Compound  Space group  Functional  Spin magnetization μ₀M [T]
Ni6IrPt  P4/mmm  r²SCAN+SOC  0.80